DFT results

With LDA, we obtain for In2Ga3AlP6 [P-4m2] an electron effective mass of 0.10 electron masses.
Calculations on strontium silver neptunium sulfide (Sr2Ag2NpS5) [C2/m] with r2SCAN yield a nearest neighbours (Ag–S) of 2.52 Å, a nearest neighbours (Np–S) of 2.66 Å and a nearest neighbours (Sr–S) of 3.01 Å.
Calculations on lanthanum magnesium vanadium nitride (LaMg2VN4) [Pmn21] with r2SCAN yield a mean on site force constant (La) of 183 N/m, a mean on site force constant (Mg) of 157 N/m, a mean on site force constant (V) of 585 N/m and a mean on site force constant (N) of 231 N/m.
With r²SCAN with spin–orbit coupling, we obtain for manganese palladium arsenide (MnPd7As2) [I4/mmm] a spin magnetisation of 0.34 T.
With r²SCAN+rVV10, we obtain for C5H2F2N2O3 [P21/c] a hole mass (normal to the bc plane) of 4.0 m_e, a hole mass (along b) of 4.0 m_e and a hole mass (along c) of 7.5 m_e.
With r2SCAN, we obtain for a substitutionally disordered alloy of LuxGd1−xTaO4 (x = 0.75) [P2/c] a mixing energy of 2.3 meV/atom, an interaction parameter of 0.074 eV per shared site, a net spin moment of 0.00 μB/atom, a density of 9.52 g/cm³ and a volume above Vegard's law of 0.0 %.
Calculations on WNi3Cu2 intermetallic [P21/m] with r2SCAN yield a density of 11.69 g/cm³, an energy above competing phases of 19 meV/atom, a cohesive energy of 4.98 eV/atom and a states at Fermi level of 0.57 per eV per atom.
Calculations on electrons in Hg2CdTe2S [Cmc21] with HSE06 with spin–orbit coupling yield a Seebeck coefficient at 300 K (doping 1e+18 per cm³) of -137 μV/K and a Seebeck coefficient at 300 K (doping 1e+19 per cm³) of -44 μV/K.
With HSE06, we obtain for Li on the Zn site (Li_Zn) in ordered Cd0.5Zn0.5Te [R3m] a transition level above valence band (0/-1) of 0.06 eV and a transition level below conduction band (0/-1) of 1.62 eV.
With r2SCAN, we obtain for Ca2Mg3Au2Ga intermetallic [Cm] a formation energy of -0.6 eV per atom.
With r²SCAN+U, we obtain for rubidium cobalt oxide (RbCoO2) [I-42d] a hole mass (in the ab plane) of 6.4 m_e and a hole mass (along c) of 9.1 m_e.
With r2SCAN, we obtain for rubidium chromium fluoride (Rb6CrF12) [P-1] an energy above hull of 42 meV/atom, a cohesive energy of 3.62 eV/atom and a density of 3.38 g/cm³.
Calculations on Be3S2Se [C2/m] with rev-vdW-DF2 yield a bulk modulus of 40 GPa.
With r2SCAN, we obtain for Ba2ZnGa3Ge4 [P-4m2] an elastic constant (C11) of 87.2 GPa, an elastic constant (C12) of 57.6 GPa, an elastic constant (C13) of 30.5 GPa, an elastic constant (C33) of 104 GPa, an elastic constant (C44) of 43.3 GPa and an elastic constant (C66) of 30.1 GPa.
With HSE06, we obtain for the Cu 2p3/2 core level of BiCuOSe [P4/nmm] a binding energy from the valence band top of 929.67 eV.
With r2SCAN, we obtain for Mn2Fe3Ni2 intermetallic [I4mm] (-2% biaxial strain in the (110) plane) (remark: doubtful: the average over energy may be far from the value at the Fermi level itself, and can even change the other way) a density of states within about 0.2 eV of the Fermi level of 0.895 states/eV per atom.
Calculations on C6H4Cu2N2S2 [Ama2] with r²SCAN and r²SCAN+rVV10 (remark: signs depend on the cell's orientation) yield a Pockels coefficient (r13) of -3.46 pm/V, a Pockels coefficient (r51) of -2.90 pm/V, a Pockels coefficient (r33) of -1.92 pm/V, a Pockels coefficient (r23) of -0.40 pm/V and a Pockels coefficient (r42) of -0.33 pm/V.
Calculations on the (100) facet of manganese zirconium selenide (MnZr2Se4) [C2/m] (outermost layer half a plane of Mn, subsurface 2 Se) with r2SCAN yield a moment within spheres of topmost atoms (Mn) of 3.92 μB.
With vdW-DF3-opt1, we obtain for the (010) facet of Ta3W2Mo2 intermetallic [P-1] (17.9 Å film) (remark: doubtful: a label or description may not fit the structure that was computed) a work function of 4.5 eV.
Calculations on C6H6BIO2 [P-1] (at 1 GPa) with DD-r²SCANH yield a calculated smallest direct gap of 5.598 eV.
With r²SCAN+rVV10, we obtain for SnAs2Se2Te2 [R3m] (remark: without LO-TO splitting) a highest zone-center phonon of 198 cm⁻¹.
With r²SCAN+rVV10, we obtain for a-Mg0.36Al0.33Si0.31O1.48 (remark: a learned potential made the glass) a harmonic heat capacity (100 K) of 0.261 J/(g K), a harmonic heat capacity (150 K) of 0.438 J/(g K), a harmonic heat capacity (200 K) of 0.587 J/(g K), a harmonic heat capacity (250 K) of 0.707 J/(g K), a harmonic heat capacity (300 K) of 0.803 J/(g K) and a harmonic heat capacity (400 K) of 0.938 J/(g K).
With r2SCAN, we obtain for Zr2Ni6Rh intermetallic [C2/m] a formation energy of -0.4 eV per atom.
Calculations on tungsten vanadium nitride (WV3N4) [P3m1] with AM05 (remark: doubtful: it includes the strain energy of another functional's geometry) yield a formation energy of -0.7 eV per atom.